Simulation summary

At the r2SCAN+U level, Fe3 Mn1 Na1 O12 W2 in R3 shows a total magnetic moment of 0.00 μB/formula unit.
At the DFT-r2SCAN level, VAsTe in Immm (remark: other calculations of this phase find no net moment) shows a total magnetic moment of 1.01 μB/formula unit.
At the DFT-r2SCAN level, NaMgFe2O4 in R-3m shows a total magnetic moment of 0.00 μB/formula unit.
According to DFT-PBEsol, As3 Na1 Sn2 in Cmc21 has a total magnetic moment of 0.00 μB/formula unit.
According to r2SCAN+rVV10, Bi1 Hf3 in I-4 has a total magnetic moment of 0.00 μB/formula unit.
According to DFT-r2SCAN, Ge1 Pt1 Th1 in P63/mmc has a total magnetic moment of 0.00 μB/formula unit.
At the DFT-r2SCAN level, B1 Hf2 N1 in R3m shows a total magnetic moment of 0.00 μB/formula unit.
At the DFT-r2SCAN level, Hg1 Mn3 S1 Te3 in C2 shows a total magnetic moment of 0.00 μB/formula unit.
According to r2SCAN+U, As1 Mg1 Mn1 O5 in P212121 has a total magnetic moment of 4.0 μB/formula unit.
According to DFT-PBEsol, Fe6 Ge6 Ti1 in P6/mmm (remark: other calculations of this phase find no net moment) has a total magnetic moment of 10.53 μB/formula unit.
According to DFT-r2SCAN, Au5 Cr1 in P-3m1 has a total magnetic moment of 4.57 μB/formula unit.
At the DFT-r2SCAN level, Ba1 Ga3 O5 Sb1 in P1 shows a total magnetic moment of 0.00 μB/formula unit.
At the optB88-vdW level, Ba1 Fe1 La1 O4 in I4mm (remark: other calculations of this phase find no net moment) shows a total magnetic moment of 3.84 μB/formula unit.
At the DFT (LDA) level, Cr1 H1 O2 in Pmn21 (remark: not the ground state) shows a total magnetic moment of 3.0 μB/formula unit.
At the DFT-r2SCAN level, Ag8 Na3 Rb1 in R3m shows a total magnetic moment of 0.00 μB/formula unit.
At the DFT-r2SCAN level, Cl2 Cs1 K1 O8 in P21/m shows a total magnetic moment of 0.00 μB/formula unit.
At the r2SCAN+rVV10 level, Li1 Se3 Sn2 in Immm shows a total magnetic moment of 0.00 μB/formula unit.
At the DFT-r2SCAN level, Al1 Ba1 F7 Ni1 in C2/c (remark: another spin order may be lower) shows a total magnetic moment of 2.0 μB/formula unit.
At the r2SCAN+U level, YbFe(PO4)2 in C2/m shows a total magnetic moment of 0.00 μB/formula unit.
At the r2SCAN+rVV10 level, C8H10MnN12 in P-1 shows a total magnetic moment of 5.00 μB/formula unit.
At the DFT-r2SCAN level, B2 Fe7 in Cmmm shows a total magnetic moment of 17.33 μB/formula unit.
According to r2SCAN+rVV10, Na2TlGaSe4 in I-4 has a total magnetic moment of 0.00 μB/formula unit.
According to DFT-HSE06, As7 B7 Be1 Te1 in Pmm2 has a total magnetic moment of 0.00 μB/formula unit.
According to DFT-r2SCAN, Li2 Si3 Sm2 in Cmcm (remark: 4f moments left out) has a total magnetic moment of 0.00 μB/formula unit.
According to DFT-r2SCAN, Fe1 Ga3 Pt4 in R3 has a total magnetic moment of 0.00 μB/formula unit.
According to DFT-r2SCAN, Ga2 O6 Ru1 in P42/mnm (remark: the magnetic order is undecided) has a total magnetic moment of 1.94 μB/formula unit.
At the r2SCAN+U+rVV10 level, Fe(OH)3·H2O in Cc shows a total magnetic moment of 0.00 μB/formula unit.
According to DFT-r2SCAN, F4 Na5 O2 Sc1 in P-3m1 has a total magnetic moment of 0.00 μB/formula unit.
According to r2SCAN+U+rVV10, F7 Si1 V1 in P-1 has a total magnetic moment of 0.00 μB/formula unit.
At the DFT-r2SCAN level, In17NbMo2TcO36 in P1 (remark: the magnetic order is undecided) shows a total magnetic moment of 3.00 μB/formula unit.
According to DFT-PBE, Co1 Fe6 Pt1 in P4/mmm has a total magnetic moment of 18.43 μB/formula unit.
At the DFT-r2SCAN level, Mg1 Na2 S4 Ti1 in Pc shows a total magnetic moment of 0.00 μB/formula unit.